V₆CP₂ (C2/m) was studied in DFT (r2SCAN), where its shear elastic modulus equals 121 GPa, its elastic modulus (E) equals 308 GPa, its Poisson's ratio equals 0.27, its theoretical density equals 5.90 g/cm³, its incompressibility K equals 222 GPa and its universal elastic anisotropy index equals 0.57.
Pd₅Se₈ (F4̄3m) was studied in DFT (r2SCAN), where its lightness in the CIE L*a*b* color space equals 78, its redness (a*) equals 5, its b* value equals 1 and its chroma (C*_ab) equals 5.
Within DFT (r2SCAN), CaMg₈Ir₄ (I4/mmm) is found to have a formation enthalpy of -0.35 eV per atom.
VOF₃ (P2₁/c) was studied in r2SCAN+rVV10, where its avg. on-site spring constant k of V equals 701 N/m, its avg. on-site spring constant k of O equals 310 N/m and its avg. on-site spring constant k of F equals 176 N/m.
Within DFT (r2SCAN), Ba₂Pt₈Ge (Amm2) is found to have an interband ε_2 at 0.5 eV of 80, an interband ε_2 at 0.75 eV of 49, an interband ε_2 at 1 eV of 35, an interband ε_2 at 1.25 eV of 31, an interband ε_2 at 1.5 eV of 28 and an interband ε_2 at 2 eV of 22.
SnSi (F4̄3m) was studied in hybrid DFT (HSE06), where its highest Γ-point phonon frequency without LO–TO splitting (HSE06) equals 356 cm^-1, its integrated molar absorption coefficient of the strongest IR line at the HSE06 level equals 101 km/mol per formula unit, its summed intensity of all IR-active modes per unit volume with the HSE06 hybrid functional equals 1.87 km/mol per Å³, its HSE06 IR intensity ratio I_max/ΣI equals 100 % and its strongest IR-active phonon frequency from the HSE06 hybrid functional equals 356 cm^-1.
CaAgBi (P63/mmc) was studied in r2SCAN+SOC (remark: The undoped crystal's own electrons and holes change the coefficient by 10 μV/K or more up to 10²⁰ per cm³ at 300 K, up to 10²⁰ at 600 K and up to 10²⁰ at 900 K, and the second set's often at heavier doping and lower temperature too. Those values, of which some even have their sign reversed, hang on the overlap, and on giving electrons and holes the same relaxation time. r2SCAN can close a real gap. HSE06 gives these bands no gap), where its electrical conductivity per relaxation time σ/τ of the undoped material at 300 K equals 34 ×10¹⁸ per Ω m s, its electrical conductivity per relaxation time σ/τ of the undoped material at 600 K equals 35 ×10¹⁸ per Ω m s and its electrical conductivity per relaxation time σ/τ of the undoped material at 900 K equals 39 ×10¹⁸ per Ω m s.
CaMn₂O₄ marokite was studied in r2SCAN+U, where its K_0 equals 127 GPa.